{"compound": "magnesium nickel palladium antimonide (Mg₃Ni₅PdSb₃)", "space_group": "Imm2", "method": "GGA-PBEsol", "unit cell volume (Z = 2) [Å³]": 351.1}
{"compound": "cesium potassium sulfide (CsKS)", "space_group": "F4̄3m", "method": "r²SCAN", "conventional cell volume [Å³]": 484.0, "number of atoms in the cell": 12}
{"compound": "zirconium cobalt ruthenium boride (Zr₂CoRu₅B₂)", "space_group": "P4/mbm", "method": "r²SCAN", "cell volume [Å³]": 263.4, "number of atoms in the cell": 20}
{"compound": "yttrium silver sulfide (YAgS₂)", "space_group": "P4̄2₁m", "method": "GGA-PBEsol", "cell volume V [Å³]": 168.0, "number of atoms in the cell": 8, "volume per atom [Å³]": 21.00}
{"compound": "intermetallic BaPd₂Al₃", "space_group": "P6/mmm", "method": "GGA-PBEsol", "conventional cell volume [Å³]": 117.5, "number of atoms in the cell": 6}
{"compound": "mercury chloride (HgCl)", "space_group": "I4/mmm", "method": "SCAN", "unit-cell volume (8 atoms) [Å³]": 224.9, "volume per atom [Å³]": 28.11}
{"compound": "Pt4In", "space_group": "Imma", "method": "r²SCAN", "unit cell volume (Z = 4) [Å³]": 326.3}
{"compound": "scandium aluminum gallium nitride (ScAl₆GaN₈)", "space_group": "P3m1", "method": "WC", "cell volume [Å³]": 177.9, "number of formula units Z": 1}
{"compound": "indium tin sulfide (InSnS₃)", "space_group": "P3̄1m", "method": "HSE06+D3(BJ)", "unit cell volume [Å³]": 233.4, "number of formula units Z": 2}
{"compound": "RhAl", "space_group": "R-3m", "method": "PET-OMAD-S (machine-learned potential)", "cell volume (hexagonal axes, Z = 3) [Å³]": 78.57, "volume per atom [Å³]": 13.10}
{"compound": "barium lanthanum telluride (BaLa₂Te₃)", "space_group": "Immm", "method": "r2SCAN+rVV10", "volume of the conventional unit cell (12 atoms) [Å³]": 434.6}
{"compound": "silver copper fluoride (Ag₂Cu₃F₈)", "space_group": "C2/m", "method": "r²SCAN", "cell volume V [Å³]": 356.2, "number of formula units Z": 2}
{"compound": "BrCaPSr", "space_group": "P4/mmm", "method": "GGA-PBE", "conventional cell volume [Å³]": 114.8, "number of atoms in the cell": 4, "volume per atom [Å³]": 28.69}
{"compound": "intermetallic BaAu₅", "space_group": "R32", "method": "r²SCAN", "volume of the conventional unit cell (hexagonal axes) [Å³]": 419.2, "number of formula units Z": 3}
{"compound": "O₄SiSn", "space_group": "P2₁", "method": "GGA-PBE", "unit cell volume [Å³]": 223.6, "number of formula units Z": 2}
{"compound": "ordered SrSe₀.₇₅Te₀.₂₅", "space_group": "I4/mmm", "method": "HSE", "conventional cell volume [Å³]": 521.4, "number of atoms in the cell": 16, "volume per atom [Å³]": 32.59}
{"compound": "AuI₄O₁₂Rb", "space_group": "C2", "method": "r²SCAN", "cell volume (36 atoms) [Å³]": 602.3}
{"compound": "BaSrTiSnO6", "space_group": "F-43m", "method": "PBE+U", "unit cell volume [Å³]": 546.0, "number of atoms in the cell": 40}
{"compound": "C₄MoSi₂W", "space_group": "P3m1", "method": "r²SCAN", "unit-cell volume (8 atoms) [Å³]": 91.87}
{"compound": "AsBa₃K₃P₂", "space_group": "P6̄2m", "method": "r2SCAN+rVV10", "unit-cell volume [Å³]": 296.6, "number of formula units Z": 1}
{"compound": "La₄O₂Si", "space_group": "R3̄m", "method": "r²SCAN", "cell volume V (hexagonal axes) [Å³]": 508.6, "number of formula units Z": 3}
{"compound": "copper tantalum oxide (CuTaO₃)", "space_group": "R3̄", "method": "r2SCAN+U+rVV10", "unit cell volume (hexagonal axes, 30 atoms) [Å³]": 346.2, "volume per atom [Å³]": 11.54}
{"compound": "AsKO₆Se", "space_group": "P312", "method": "HSE", "unit cell volume [Å³]": 122.3, "number of formula units Z": 1}
{"compound": "niobium zinc indium carbide (Nb₄ZnIn₂C₂)", "space_group": "R3m", "method": "r²SCAN", "unit-cell volume (hexagonal axes, 27 atoms) [Å³]": 436.3}